DFT results

## Cu3ZnCr4O12 [Im-3]
r2SCAN+U results
hull distance: 128 meV atom⁻¹
Fermi-level density of states: 0.49 per eV per atom
band-structure Sommerfeld coefficient γ_band: 23.0 mJ/(mol K²)
crystal density: 5.83 g/cm3

## sodium terbium selenide NaTbSe2 [R-3m]
r2SCAN+rVV10 results
phonon entropy at 50 K: 18.4 J/(mol K)
phonon entropy at 100 K: 57.2 J/(mol K)
phonon entropy at 200 K: 116.0 J/(mol K)
phonon entropy at 298 K: 153.6 J/(mol K)
phonon entropy at 600 K: 222.0 J/(mol K)
phonon entropy at 1000 K: 272.4 J/(mol K)